We ran DFT (r2SCAN) on YBi<sub>3</sub>O<sub>4</sub>Se<sub>2</sub> (space group Amm2, orthorhombic) ((001) biaxial strain, ε = -1%) and found that its d<sub>max</sub> from Se to its first coordination shell is 3.832 Å and its lattice strain perpendicular to the (001) planes is 0.729 %.

When Hf<sub>2</sub>TiSe<sub>3</sub>S<sub>3</sub> (space group P1, triclinic) is calculated with r2SCAN+D3(BJ), the d<sub>max</sub> from Se to its first coordination shell is 2.666 Å.